r2SCAN+rVV10 gives intermetallic CaPtBi2 [P4/nmm, No. 129] a calculated energy gap of 0.00 eV. HSE06+D3(BJ) predicts that CaThIBr5 [P1] has a calculated energy gap of 4.22 eV.